First-principles data

crystal & space group & theory & electronic density of states at the Fermi level N(EF) [per eV per atom] \\
\hline
Sc6Ni5Pd & Cmmm & r2SCAN & 0.64 \\
CaIn₄Sn & Cmcm, No. 63 & r2SCAN & 0.46 \\
RbIrCdIn₂ & P4/mmm, No. 123 & r2SCAN & 0.19 \\
BaPtSnSi₂ & I4mm, No. 107 & r2SCAN & 0.35 \\
CaMgSi₂ & Pnma, No. 62 & r2SCAN & 0.12 \\
C14 Laves phase CaCd₂ & - & r2SCAN & 0.42 \\
AgGa₃(BO₃)₄ & R32, No. 155 & r2SCAN & 0.11 \\
TaNi3Pt4 & I4/mmm & r2SCAN & 0.67 \\
Hf5Sn2 & Cmcm & r2SCAN & 0.55 \\
Ni₃Cu₂Zn₄ & C2/m, No. 12 & r2SCAN & 0.40 \\
La₂Ni₂Ge₃ & Cmcm, No. 63 & r2SCAN & 0.42 \\
MnTi₃(PO₄)₆ & R3, No. 146 & r2SCAN+U & 0.25 \\